{"compound": "Na2AuH3", "space_group": "I-4m2, No. 119", "method": "r2SCAN meta-GGA", "total spin moment per formula unit [μB]": 0.00}
{"compound": "ZrMn2SiC", "space_group": "Cmcm, No. 63", "method": "r2SCAN meta-GGA", "magnetic moment [μB per formula unit]": 0.00}
{"compound": "TaRuSi", "space_group": "Pnma", "method": "DFT (PBE)", "net moment per formula unit [μB]": 0.00}
{"compound": "MgVO3", "space_group": "Pnma, No. 62", "method": "r2SCAN+U", "magnetic moment [μB per formula unit]": 0.00}
{"compound": "La3Mg7Ir4", "space_group": "C2/m", "method": "r2SCAN meta-GGA", "net magnetic moment [μB/formula unit]": 0.00}
{"compound": "Na3Ni5O10Br2", "space_group": "Cm", "method": "r2SCAN+rVV10", "total magnetic moment per formula unit [Bohr magnetons]": 0.00}
{"compound": "WNiB2", "space_group": "Pnma, No. 62", "method": "DFT (PBE)", "total magnetic moment [μB/formula unit]": 0.00}
{"compound": "Pu2Br3F2", "space_group": "C2/m, No. 12", "method": "r2SCAN+U", "total spin moment [μB per formula unit]": 11.00}
{"compound": "ZrTi2", "space_group": "P6/mmm, No. 191", "method": "DFT-LDA", "total spin moment [μB/formula unit]": 0.00}
{"compound": "Ag2CdSnTe4", "space_group": "I-42m, No. 121", "method": "HSE06+D3", "magnetic moment per formula unit [μB]": 0.00}
{"compound": "Mn2Rh", "space_group": "Cmcm, No. 63", "method": "r2SCAN meta-GGA", "total magnetic moment per formula unit [μB]": 0.00}
{"compound": "TbAs3S6", "space_group": "P2_1/m, No. 11", "method": "r2SCAN+rVV10", "remark": "4f moments left out", "magnetic moment [μB/formula unit]": 0.00}
{"compound": "Gd3CsNa2S6", "space_group": "C2/m", "method": "DFT (PBEsol)", "remark": "another spin order may be lower", "magnetic moment [μB/formula unit]": 21.0}
{"compound": "Nb3Pd4C3", "space_group": "Pbcm, No. 57", "method": "r2SCAN meta-GGA", "total magnetic moment per formula unit [μB]": 0.00}
{"compound": "FeF4", "space_group": "P21/c", "method": "r2SCAN+U", "total spin moment [μB/formula unit]": 0.00}
{"compound": "Nd2Te3", "space_group": "Pnma, No. 62", "method": "r2SCAN+rVV10", "remark": "4f moments left out", "net magnetic moment [μB/formula unit]": 0.00}
{"compound": "SrLa2O4", "space_group": "P3m1, No. 156", "method": "r2SCAN+rVV10", "total spin moment [μB/formula unit]": 0.00}
{"compound": "NiFe", "space_group": "R-3m, No. 166", "method": "PW91", "net magnetic moment [μB per formula unit]": 3.19}
{"compound": "NaCaMgZrCo3Si3", "space_group": "P4/nmm, No. 129", "method": "r2SCAN meta-GGA", "magnetic moment [μB/formula unit]": 0.00}
{"compound": "YNiO3", "space_group": "R-3c, No. 167", "method": "DFT-LDA", "total spin moment [μB/formula unit]": 0.00}
{"compound": "AgCuGaBS4", "space_group": "P222_1, No. 17", "method": "r2SCAN+rVV10", "magnetic moment [μB per formula unit]": 0.00}
{"compound": "Cu2NiCo", "space_group": "P4/mmm, No. 123", "method": "r2SCAN meta-GGA", "remark": "another spin order may be lower", "magnetic moment [μB per formula unit]": 2.70}
{"compound": "Ba24YTh6PaS56", "space_group": "Amm2, No. 38", "method": "r2SCAN+rVV10", "total spin moment per formula unit [μB]": 0.00}
{"compound": "Y2ScN3", "space_group": "C2/m, No. 12", "method": "HSE06 hybrid DFT", "net moment [μB/formula unit]": 0.00}